Computed values

[r2SCAN+rVV10] La6CuSe5 (C2/m): ħω_p = 2.08 eV, Fermi velocity vF (rms) = 2.88 ×10⁵ m/s, ρ0 × λ = 35.9 ×10⁻¹⁶ Ω m², lowest plasma frequency ωp = 1.91 eV, largest principal plasma frequency = 2.24 eV, resistivity scaling figure of merit ρλ for the best axis = 31.0 ×10⁻¹⁶ Ω m²
[PET-OMAD-S (machine-learned potential)] GaInNa2S4 (I-4, No. 82): lowest zone-center optical phonon frequency (negative if imaginary) = 78.47 cm⁻¹
[r2SCAN+rVV10] In2MoN4 (Fd-3m, No. 227), temperature: 300, grain: 20: maximum directional lattice thermal conductivity at 300 K from the Boltzmann transport equation with r2SCAN = 17.54 W/m·K, mean κ_lat at 300 K with no phonon–isotope scattering (r2SCAN phonon BTE) = 17.67 W/m·K, fractional four-phonon contribution to the inverse lifetime of heat-carrying phonons at 300 K from Boltzmann transport theory at the r2SCAN level = 5.8 %, phonon MFP at 50% of cumulative κL at 300 K from the Boltzmann transport equation with r2SCAN = 161.8 nm, a-axis lattice thermal conductivity at 300 K (r2SCAN, phonon BTE) = 17.54 W/m·K, lattice contribution to the thermal conductivity along b at 300 K (Boltzmann transport, r2SCAN meta-GGA) = 17.54 W/m·K
[AM05] PdSiTe (F-43m, No. 216): lowest zone-center optical phonon frequency (negative if imaginary) = 146.2 cm⁻¹
[r2SCAN] Pu5Ru3 (I4/mcm, No. 140): Fermi-level DOS projected onto Pu 6d orbitals (per eV per Pu atom) = 0.40, Fermi-level DOS projected onto Pu 5f orbitals (per eV per Pu atom) = 1.61, Fermi-level DOS projected onto Ru 4d orbitals (per eV per Ru atom) = 0.66
[r2SCAN+U] MgMnAsO6 (P-31c), at 300 K (remark: metallic, and in good metals electrons carry most of the heat; the lattice part leaves out scattering by electrons, so may be too high): κ_lat = 8.2 W/m·K, isotopically pure lattice thermal conductivity = 8.3 W/m·K, lattice thermal conductivity including grain-boundary scattering (100 nm grains) = 5.9 W/m·K, lattice contribution to the thermal diffusivity = 2.7 mm²/s, CV = 3.00 MJ/(m³ K), specific-heat-weighted anharmonic phonon linewidth in percent of frequency = 1.7
[r2SCAN] Al2Au7In (I4/mmm, No. 139): volume = 18.4 Å3/atom
[r2SCAN+rVV10] Sr2CuAsP (Pmmn): unscreened free-carrier plasma energy ħω_p = 2.59 eV, lowest bare plasma energy over all polarisations = 0.86 eV, position of the lowest plasmon resonance = 1.65 eV, photon-energy span of the clear window above the plasmon = 0.00 eV, total solar absorptance of an opaque surface = 65 %, fraction of daylight transmitted by a 10-nm-thick film = 58 %
[PBEsol] Cs2KRbSe2 (P-4m2, No. 115): static dielectric constant κ = 6.8
[r2SCAN+rVV10] Ba4Bi2As (C2/m): formation energy relative to the convex hull = 74 meV atom⁻¹, E_coh = 3.61 eV/atom, mass per unit volume = 6.08 g cm⁻³
[r2SCAN+rVV10] AuK3Se13 (P2/c, No. 13): electron effective mass me* at 3° from the (001) normal = 0.31 mₑ, electron effective mass at 3° from the a axis = 0.77 mₑ, b-axis electron effective mass = 5.9 mₑ
[PBEsol] rock-salt MgSe (Fm-3m), -3% uniaxial strain along [111]: volume = 19.9 Å3/atom